First-principles data

Q: What does DFT-r2SCAN give for UCu₂Na₂Se₄ (C2/m)?
A: The volume is 23 Å3/atom.

Q: What does Meep, on r²SCAN give for Al₈Mn₄Lu (I4/mmm)?
A: The contrast of the reticle's dense line/space pattern is 91.6 % and the mask ΔBF between two pitches is 10.9 nm.

Q: What does DFT-r2SCAN give for YLaO₂Te (I4mm) (at 300 K)?
A: The cutoff frequency for 50% of the phonon heat transport is 70 cm-1 and the cutoff frequency for 90% of the phonon heat transport is 375 cm-1.

Q: What does DFT-PBEsol give for CdLi₅Y₄La₂ (I4/mmm)?
A: The density of states within about 0.4 eV of the Fermi energy is 1.202 states/eV per atom.

Task: estimate the r²SCAN with HSE06 band edges result for a C-for-N substitution in NaPO₃NH₃ (monosodium phosphoramidate) (P6₃) (in equilibrium with the phases into which the crystal would decompose).
Answer: formation energy at the VBM for charge state 0 2.72 eV and formation energy at the VBM for charge state -1 4.99 eV

Q: What does DSH give for a Cu-for-Si substitution (site 2 of 2) in kyanite (Al₂SiO₅) (1 in 8) (remark: doubtful)?
A: The computed widest band gap in the vicinity of the Fermi level is 3.435 eV.
Experiment gives undoped Al2SiO5 (kyanite, P-1) a band gap of 9.4 eV (300 K, normal-incidence specular reflectance).

Task: estimate the DFT-HSE06 result for Al₂Ga₂B₃As₇ (R3m) (at 15 GPa).
Answer: computed minimum direct energy gap 1.140 eV

Q: What does r²SCAN + spin-orbit coupling give for electron transport in NbSe₂Br₂ (C2/m) (remark: The undoped crystal's own electrons and holes change the coefficient by 10 μV/K or more up to 10¹⁸ per cm³ at 900 K, and the second set's often at heavier doping and lower temperature too. Those values hang on the gap, and on giving electrons and holes the same relaxation time. r2SCAN usually makes a gap too narrow. HSE06 gives these bands a gap of 1.73 eV)?
A: The maximum power factor divided by relaxation time at 300 K is 37 ×10¹⁰ W/(m K² s), the maximum power factor divided by relaxation time at 600 K is 57 ×10¹⁰ W/(m K² s) and the maximum power factor divided by relaxation time at 900 K is 65 ×10¹⁰ W/(m K² s).

Task: estimate the r²SCAN+DMFT at 600 K with no U on the anions and a fixed double counting result for Al₃Fe₂KTe₂ (P2/c) (double counting: fixed, bands: r2scan, kelvin: 600, wavelength: 5000).
Answer: PM-phase bandgap E_g in the DMFT calculation of optical spectra 0.0 eV, reflectivity at 5000 nm (DMFT) 64 %, DMFT absorption coefficient at 5000 nm 13.4 per μm, ratio of DMFT to DFT optical spectral weight up to 0.5 eV 71 %, α_sol (flat surface, DMFT) 68 % and light transmittance τ_v (metal film, thickness 10 nm, DMFT) 57 %

Task: estimate the r²SCAN+rVV10 and HSE06 result for PbCuSO₆H₂ (P2₁/m).
Answer: highest LO frequency of the IR-active modes 3574 cm-1

Q: What does DFT-HSE06 give for Ga₂Ru₂LaC (P4/mmm)?
A: The lowest ω_opt(Γ) (< 0 if imaginary) is 117.2 cm-1.

Q: What does r²SCAN+rVV10 give for a zirconium disilicide (010)/SiGe(110) junction?
A: The minimum interfacial distance is 2.53 angstrom.